At the derived from the RPA on the volume (on r2SCAN's orbitals) level, hexagonal ZnWN<sub>2</sub> [No. 186] shows a ρ<sub>RPA</sub> of 10.90 g cm⁻³.

According to r2SCAN+SOC, C40H32N2O4 [P-1] has a spin splitting ΔE<sub>VB</sub> of 0.00 meV, a valence-band spin-splitting coefficient α of 0.00 eV Å, a spin-splitting energy ΔE (CB) of 0.00 meV and a spin-splitting strength α in the conduction band of 0.00 eV Å.

According to r2SCAN+rVV10, a configurationally random alloy of Cr<sub>0.25</sub>Bi<sub>1.75</sub>Te<sub>3</sub> [No. 166] has a ΔE<sub>f</sub> of -0.27 eV/atom.

At the r2SCAN+rVV10 level, the hexagonal yttrium diboride (11-20)/tetragonal bismuth oxyfluoride (001) interface shows a shortest nearest-neighbor distance across the interface of 2.19 angstrom.

At the r²SCAN level, tetragonal Nb<sub>8</sub>Rh<sub>23</sub>Ir [No. 123] shows a total magnetic moment per atom of 0.00 μ_B/atom.

At the PBEsol level, monoclinic Al<sub>8</sub>N<sub>4</sub>AsP<sub>3</sub> [No. 8] (uniaxially strained by +1.5% along [010]) shows an average volume per atom of 14.9 A^3/atom.

At the r²SCAN level, orthorhombic NaCdVO<sub>4</sub> [No. 63] shows a m<sub>h</sub>* (∥ a) of 2.8 m_e, a hole effective mass along the c axis of 3.1 m_e and an effective hole mass parallel to b of 3.4 m_e.

At the r²SCAN level, orthorhombic La<sub>2</sub>Mg<sub>4</sub>CoIr [No. 38] shows a D(E<sub>F</sub>) with spin-orbit interaction of 0.55 per eV per atom and a cohesive energy with SOC of 3.44 eV/atom.

According to r2SCAN+rVV10, CsRb2CaCl5 [Immm] has an electric field gradient V<sub>zz</sub> at Cs of 4.28 ×10²¹ V/m², an asymmetry parameter of the electric field gradient at Cs of 0.63, an absolute value of the nuclear quadrupole coupling constant of cesium of 0.355 MHz, a highest pure quadrupole resonance frequency of cesium of 0.073 MHz, an electric field gradient V<sub>zz</sub> at Rb of -3.22 ×10²¹ V/m² and an asymmetry parameter of the electric field gradient at Rb of 0.19.

At the r2SCAN shifted to the HSE06 gap level, monoclinic Na<sub>2</sub>S<sub>2</sub>O<sub>5</sub> [No. 14] shows an index of refraction at 589 nm along a principal axis tilted 22° from a of 1.57, an index of refraction along b at a wavelength of 589 nm of 1.66 and a refractive index at 589 nm at 41° to the c axis of 1.78.

At the r²SCAN level, RaAuF6 [P-1] shows a hole mass along an axis tilted 20° from [1−1−1] of 26 m_e and a hole mass along an axis tilted 19° from [111] of 42 m_e.

According to r²SCAN, rhombohedral Ca<sub>3</sub>Ag<sub>8</sub>In [No. 160] has an interband contribution to ε<sub>2</sub> at 3 eV of 5.4 and an interband contribution to ε<sub>2</sub> at 5 eV of 3.4.

According to HSE06, Co7Ni5 [Pmm2] (+3% uniaxial strain along [001]) has a calculated energy band gap of 0.00 eV.

At the PBEsol level, Na2UF6 [P321] shows a Hill shear modulus of 25.18 GPa, a Hill-averaged Young's modulus of 65.27 GPa, a C<sub>11</sub> of 78.20 GPa, a C<sub>12</sub> of 38.81 GPa, a C<sub>13</sub> of 29.27 GPa and a C<sub>33</sub> of 137.5 GPa.

At the r²SCAN level, La2Ni3AgGa4 [P-4m2] shows a ρλ figure of merit along the worst transport axis of 24.8 ×10⁻¹⁶ Ω m².

At the r²SCAN level, monoclinic Ca<sub>3</sub>Fe<sub>2</sub>Ni<sub>4</sub> [No. 12] shows a Bader volume averaged over Ca sites of 14.5 Å3, a Bader volume averaged over Fe sites of 19.4 Å3 and a Bader volume averaged over Ni sites of 20.1 Å3.